First-principles data

Calculations on Si4C3Ge (Pmm2) (+1% biaxial strain in the (001) plane) with r²SCAN (remark: doubtful: the k-mesh, or the interpolation on it, may be too coarse) yield a d_max from Ge to its first coordination shell of 2.331 angstrom.

With vdW-DF3-opt1, we obtain for CsMg4PAs2 (P4/mmm) a lowest Γ-point phonon frequency excluding acoustic modes (imaginary reported as negative) of 47.36 cm-1.

With r²SCAN, we obtain for Y2Ta2GeSi (P4mm) a magnetic moment at the Ta site of 0.04 μ_B.

Calculations on the tetragonal ZnGa2S4(100)/hexagonal AlN(11-20) interface with r2SCAN+rVV10 with HSE06 band edges yield a ΔE_v (ZnGa2S4 relative to AlN) of -1.46 eV and a ΔE_c (ZnGa2S4 relative to AlN) of -3.53 eV.

With r2SCAN+rVV10, we obtain for Im-3m Ta(110) on P21/c La2Si2O7(011) a smallest cross-interface atomic separation of 2.06 angstrom and a dipole potential step across the interface of 4.14 eV.

With r2SCAN+rVV10, we obtain for CaBi4 (C2/c) a R at λ = 450 nm of 63 %, a R at λ = 550 nm of 64 %, a R at λ = 633 nm of 64 % and a R at λ = 650 nm of 64 %.

Calculations on LaRh2B2P (I4/mmm) with GGA-PBEsol yield an incompressibility of 158 GPa.

With r²SCAN, we obtain for TiPtCu (I4mm) a partial DOS of Ti 3d states at E_F per eV and Ti atom of 0.87, a partial DOS of Pt 5d states at E_F per eV and Pt atom of 0.18 and a partial DOS of Cu 3d states at E_F per eV and Cu atom of 0.044.

Calculations on a (11-20) slab of NaBeP (P6_3/mmc) (7.3 Å film) with r²SCAN yield a calculated minimum direct band gap of 2.155 eV.

With r²SCAN, we obtain for MnRuIr2 (I4/mmm) a n(Mn 3d) per atom summed over filled states of 5.6, a Mn 3d-band center vs. E_F (occupied states) of -3.06 eV, a n(Ru 4d) per atom summed over filled states of 7.2, a Ru 4d-band center vs. E_F (occupied states) of -3.20 eV, a n(Ir 5d) per atom summed over filled states of 7.9 and an Ir 5d-band center vs. E_F (occupied states) of -3.61 eV.

Calculations on Ca2Ni4ZnAs3 (P-4m2) with r²SCAN yield a width of the hyperbolic region of 0.00 eV and an average interband ε₂ between 800 and 2500 nm of 26.

Calculations on magnesium pyrovanadate (Mg2V2O7) (C2/c) with r²SCAN yield an electron effective mass m* of 5.00 mₑ.

Calculations on Sc4Mn4PbSi3 (I4mm) (spins ferromagnetic) with HSE yield a calculated E_g of 0.00 eV.

With r²SCAN, we obtain for ZrMnSi (P-62m) a highest magnetic moment on any atom of 3.25 μ_B, a volume magnetization μ_0M of 0.64 T, an abs(P(E_F)) of 46 % and an energetic preference for ferromagnetism over the lowest-lying alternative ordering of 89 meV per magnetic atom.

Calculations on TiCoIrSi (F-43m) with r²SCAN yield a Co-projected spin moment magnitude from a calculation with spin-orbit coupling of 1.66 μ_B, an Ir-projected spin moment magnitude from a calculation with spin-orbit coupling of 0.22 μ_B and a net spin moment with SOC of 1.99 μB per formula unit.

Calculations on C12H8CoN8 (P-1) with r2SCAN+rVV10 yield an incompressibility of 17 GPa.

Calculations on a P-for-O substitution (4-fold site) in orthorhombic perovskite YGaO3 (1 in 24) with GGA-PBEsol yield an energy of substitution of 7.70 eV.

With r2SCAN+D3(BJ), we obtain for a neutral Te-on-Mo antisite defect (next to 4 S and 2 Te) in Mo4S4SeTe3 (Cm) (24-atom cell) an average nearest-neighbor outward relaxation at the defect site of 0.198 angstrom and a maximum change in position of a host atom of 0.386 angstrom.

Calculations on Ba2AcMoO6 (P2_1/c) with r2SCAN+U yield an avg. spin mag. moment per Mo (own + induced) of 1 μ_B.

With evGW0@PBEsol, we obtain for HfZr2Se6 (P-31m) a calculated E_g of 1.10 eV.

Calculations on cubic MgPd(111) on top of trigonal InSiTe3(0001) with r2SCAN+rVV10 with HSE06 band edges (remark: this method failed a lab check: a barrier's change between two metals on one substrate) yield an electron Schottky barrier of 0.109 eV and a hole Schottky barrier of 0.764 eV.

Calculations on Mg4HfAu5 (P4/mmm) with r²SCAN yield a L* value of 90, an a* (CIELAB colour) of -1, a b* value of 4 and a CIELAB chroma C* of 4.

With HSE, we obtain for C10H8N2O8Se2V2 (P-1) a calculated E_g of 3.07 eV.

With r²SCAN, we obtain for Mg3Pt2In (Fd-3m) a N(E_F) of 0.40 per eV per atom.